Simulation summary

Formula & Symmetry & System & measured & Method & Remark & Result \\
\hline
NiSSe & P2$_{1}$3, cubic & - & - & r2SCAN meta-GGA & - & atomic volume 16.8 A^3/atom \\
Cr$_{2}$Mn$_{3}$S$_{6}$ & C2/m, monoclinic & - & - & r2SCAN+rVV10 & - & ΔE$_{f}$ -1.05 eV atom⁻¹ \\
Bi$_{2}$FY$_{4}$ & I4/mmm, tetragonal & - & - & r2SCAN meta-GGA & the magnetic order is undecided & total magnetic moment per atom 0.09 μ_B/atom \\
Ba$_{3}$MnO$_{9}$Ru$_{2}$ & R$\bar{3}$m, rhombohedral & - & - & r2SCAN+U & - & total magnetic moment per atom 0.07 μ_B/atom \\
hexagonal close-packed Lu & - & at 1 gigapascals & - & PET-OMAD-S (machine-learned potential) & without LO-TO splitting & highest-frequency Γ mode without LO–TO splitting 116 cm-1 \\
O$_{7}$PSSc & P1, triclinic & - & - & r2SCAN meta-GGA & - & frequency of the most intense IR-active phonon from 770 to 1250 cm⁻¹ 1139 cm-1; intensity of the strongest IR band in the 770–1250 cm⁻¹ region relative to the total IR intensity at all frequencies 17 %; integrated intensity of the strongest infrared band in the 770–1250 cm⁻¹ region 1635 km/mol per formula unit; volume-normalized sum of IR mode intensities from 770 to 1250 cm⁻¹ 50.30 km/mol per Å³ \\
MgSiAsP & I212121 & - & - & HSE06 hybrid DFT & - & theoretical energy band gap 1.86 eV \\
Hf$_{3}$Ni$_{2}$Sc & Fmm2, orthorhombic & - & - & r2SCAN, for the best-conducting or the mean polarisation & - & lowest plasmon energy (best-conducting or mean polarization) 16.10 eV \\
Cu$_{3}$FeGa$_{2}$Ti$_{2}$ & Pn$\bar{3}$m, cubic & - & - & r2SCAN meta-GGA & - & theoretical energy band gap 0.00 eV \\
TiSn3O8 & Cmmm & neutral H interstitial, 24-atom cell & - & B3LYP & doubtful & net spin magnetic moment per cell 0.000 μ_B; maximum local spin moment 0.005 μ_B \\
KLaO2 & P4/nmm & - & - & r2SCAN, of the electrons alone & - & birefringence magnitude 0.017; n 1.717 \\
Cr3Si-type Nb$_{3}$Sb & - & - & - & DFT (PBE) & - & total magnetic moment per atom 0.00 μ_B/atom \\
AsB$_{2}$Sb & R3m, rhombohedral & +3% uniaxial strain parallel to [0001] & - & DFT (PBEsol) & - & c$_{13}$ 26.21 GPa; c$_{33}$ 253.8 GPa; c$_{44}$ 85.44 GPa; E$_{strained}$ − E$_{unstrained}$ 11.61 meV atom⁻¹; σ (uniaxial, tension positive) 7.816 GPa; Poisson's ratio (Voigt–Reuss–Hill average) 0.150 \\
BaCa2Br6 & P21/c & - & - & r2SCAN+rVV10 & - & D$_{calc}$ 3.76 g/cc; decomposition energy ΔE$_{d}$ (compound minus competing phases) 43 meV atom⁻¹; cohesive energy (E$_{coh}$) 4.06 eV atom⁻¹ \\
NaTl-type LiZn & Fd$\bar{3}$m, cubic & - & - & optB86b-vdW & - & compression modulus 44 GPa \\
fluorite CdF$_{2}$ & - & biaxial ε$_{∥}$ = +2.25%, (001) plane & unstrained CdF2 (Fm-3m): band gap 8.0 eV (approximate value) & DFT (PBE) & - & theoretical energy band gap 2.71 eV \\